| crystal | space group | method | unit cell volume [Å³] | number of atoms in the cell |
|---|---|---|---|---|
| WC2 | P6222 | PET-OMat-S (machine-learned potential) | 80.02 | 9 |